## TlSr2Al2F11 (space group I4/mmm)
r2SCAN shifted to the HSE06 gap+SOC results
absorption threshold for vertical transitions at α = 1 μm⁻¹: 6.87 eV
computed excess of the optical onset over the energy gap: 0.06 eV
absorption threshold for vertical transitions at α = 10 μm⁻¹: 6.87 eV
589 nm absorption coefficient due to k-conserving transitions: 0.00 per μm
maximum theoretical PV efficiency for a 0.5-micrometer-thick absorber (direct absorption only): 0.0 %

## Zr10Al9C16 (space group P6_3/mmc), gap: HSE06
r2SCAN, with independent particles results
absorber thickness for OD = 3 at λ = 193 nm: 51 nm
thin-film refractive index (n) at λ = 193 nm: 2.54
imaginary refractive index k of the film at 193 nm: 2.02

## Mg2Pd5GeSi2 (space group P4/mbm)
r²SCAN results
real part of the dielectric constant at a wavelength of 633 nm: -8.5
optical dielectric constant (imaginary part, 633 nm): 13

## Sc2NiPt3Ga2 (space group P3m1)
r²SCAN results
bulk modulus K: 155 GPa

## La3Pd12Ga (space group P4/mmm)
r²SCAN results
ε_2 at 0.5 eV excluding the intraband (Drude) term: 32
ε_2 at 0.75 eV excluding the intraband (Drude) term: 31
ε_2 at 1 eV excluding the intraband (Drude) term: 16
ε_2 at 1.25 eV excluding the intraband (Drude) term: 11
ε_2 at 1.5 eV excluding the intraband (Drude) term: 13
ε_2 at 2 eV excluding the intraband (Drude) term: 20

## Hf4CoNiAs2 (space group Pm)
r²SCAN results
g(E_F): 0.45 per eV per atom

## ordered Mg0.25Cd0.5Zn0.25Te (space group I-42m)
Meep, on r2SCAN with the gap of HSE06 results
extinction ratio of the wire-grid polarizer at 193 nm: 25.0 dB
transmittance of the wire-grid polarizer at 193 nm: 30 %

## YSc2In3Se6 (space group C2/m), Mg on Y's site
r2SCAN+rVV10 with HSE06 band edges results
transition level ε(0/-) measured from the VBM: 0.00 eV
transition level ε(0/-) measured down from the CBM: 0.73 eV

## NbRuNiAl (space group I-4m2)
HSE06 results
computed band gap: 0.00 eV

## inyoite (CaB3O3(OH)5·4H2O)
r2SCANh results
E_f: -1.65 eV/atom

## NiRh5S8 (space group F-43m)
r²SCAN results
CIE L*: 74
a* (CIELAB colour): -1
CIELAB b* (+ yellow, − blue): -2
C*: 2

## C2H6ClCuN7 (space group P2_1/c)
r2SCAN+rVV10 results
hole effective mass along the b axis: 20 m_0
hole effective mass at 6 degrees from the direction perpendicular to the ab plane: 22 m_0
hole effective mass at 6° from the a axis: 30 m_0